DFT results

Ba(ClO2)2 (No. 44) by r2SCAN meta-GGA => formation energy per atom -0.8 eV atom⁻¹ [expt.: Ba(ClO2)2 (phase not stated): formation enthalpy = -662 kJ/mol (298.15 K)]
ordered Ge0.25Si0.75 (No. 42), uniaxial [100] strain of +2% by Tersoff (force field) => E_strained − E_unstrained 4.541 meV per atom, uniaxial stress (tension positive) 3.314 GPa
Cs3BAs2 (No. 14) by r2SCAN+rVV10 => volumetric mass density 3.86 g/cc, energy above the convex hull of competing phases 21 meV per atom, E_coh per atom 2.99 eV atom⁻¹ [expt.: Cs3BAs2 (monoclinic): density = 3.929 g/cm³ (single crystal, X-ray density)]
InSbNAs (P3m1) by DFT (PBEsol) => lowest optical phonon frequency at Γ (imaginary shown as negative) 68.48 cm-1
FePO4 (No. 70) by r2SCAN meta-GGA => magnetic moment per atom 0.0 Bohr magnetons per atom
Zn2AsBr (P3m1), -1.5% biaxial strain in the (11-20) plane by RPBE => calculated band gap 0.0 eV
ZnF2 (No. 12) by r2SCAN meta-GGA => calculated band gap 4.4 eV [expt.: ZnF2 (P42/mnm): band gap = 7.0 eV]
Ti2MoPdCd (I4mm) by PBEsol with the coupling to phonons => Sommerfeld coefficient 7.75 mJ/(mol K²)
KCoClF3 (No. 100) by r2SCAN+rVV10 => volumetric mass density 3.56 g/cc, energy above the convex hull of competing phases 85 meV per atom, E_coh per atom 3.86 eV atom⁻¹
SrPd2P2 (No. 139) by r2SCAN meta-GGA => volumetric mass density 6.78 g/cc, density of states at the Fermi energy 0.36 per eV per atom
MgRuSn4 (No. 140), Ag_Mg defect, 1 out of 4 by DFT (PBE) => density of states N(E) averaged over approximately EF ± 0.4 eV 0.241 states/eV per atom
Y3Rh (Pnma) by r2SCAN+D4 => volumetric mass density 5.69 g/cc, energy above the convex hull of competing phases -6 meV per atom, density of states at the Fermi energy 0.89 per eV per atom
MgFe2Cr3O8 (No. 166) by r2SCAN meta-GGA => calculated band gap 0.0 eV
Mg2SiN3 (No. 36) by r2SCAN meta-GGA => shear modulus 61 GPa, elastic modulus (E) 159 GPa
MgGaB3 (R-3m) by r2SCAN meta-GGA => volumetric mass density 4.13 g/cc, energy above the convex hull of competing phases 152 meV per atom, E_coh per atom 4.62 eV atom⁻¹, density of states at the Fermi energy 0.18 per eV per atom
ZnAlF5 (Immm) by r2SCAN meta-GGA => ε∞ (r2SCAN) 2.10